r²SCAN predicts that a (110)-oriented L12 Sc3In surface (terminated by half a plane of ScIn, with 2 Sc beneath) has an outward shift δz of outer Sc atoms with respect to mid-slab of -0.14 angstrom and an outward shift δz of outer In atoms with respect to mid-slab of -0.22 angstrom.
r²SCAN+U predicts that a (101)-oriented Cs2KCoF6 surface in Immm (terminated by half a plane of K, with Cs beneath) has an outward shift δz of outer K atoms with respect to mid-slab of -0.10 angstrom.
r²SCAN predicts that a (0001)-oriented ScCo6Ge6 surface in P-62m (terminated by half a plane of Ge, with Ge beneath) has an outward shift δz of outer Ge atoms with respect to mid-slab of -0.04 angstrom.
r²SCAN predicts that the (110) surface of Y2Pt6Al in C2/m (ending in Pt over Y) has an outward shift δz of outer Pt atoms with respect to mid-slab of -0.08 angstrom.
r²SCAN predicts that a (001)-oriented Ba2IrO4 surface in I4/mmm (O-terminated, with Ba beneath) has an outward shift δz of outer O atoms with respect to mid-slab of 0.02 angstrom.
r²SCAN gives a (10-11)-oriented vanadium aluminum carbide MAX phase surface (terminated by half a plane of C, with Al beneath) an outward shift δz of outer C atoms with respect to mid-slab of -0.15 angstrom.
r²SCAN gives the (111) surface of rock-salt ScS in Fm-3m (ending in half a plane of Sc over S) an outward shift δz of outer Sc atoms with respect to mid-slab of -0.33 angstrom.
r²SCAN predicts that the (101) surface of KNaPrNbO5 in P4/nmm (ending in Na over 2 O) has an outward shift δz of outer Na atoms with respect to mid-slab of -0.20 angstrom.
r²SCAN gives a (100)-oriented LaTiF7 surface in P21/c (F-terminated, with TiF4 beneath) an outward shift δz of outer F atoms with respect to mid-slab of 0.04 angstrom.
r²SCAN+rVV10 predicts that a (001)-oriented Ge3SeS2 surface in P21/m (S-terminated, with Ge beneath) has an outward shift δz of outer S atoms with respect to mid-slab of -0.03 angstrom.
r²SCAN predicts that a (110)-oriented L21 ScNi2Ga surface (ScNi2Ga-terminated, with ScNi2Ga beneath) has an outward shift δz of outer Sc atoms with respect to mid-slab of 0.15 angstrom, an outward shift δz of outer Ni atoms with respect to mid-slab of -0.16 angstrom and an outward shift δz of outer Ga atoms with respect to mid-slab of -0.02 angstrom.
r²SCAN+rVV10 predicts that the (001) surface of BaAg4Te3 in P4/mmm (ending in half a plane of Ba over Te) has an outward shift δz of outer Ba atoms with respect to mid-slab of -0.83 angstrom.